When BK3O3 in P2_1/c is calculated with r2SCAN+rVV10, the net magnetic moment per formula unit is 0.00 μB. When C4Cr2NbTa in P2/m is calculated with GGA-PBEsol (remark: another spin order may be lower), the total spin moment is 3.06 μB/formula unit.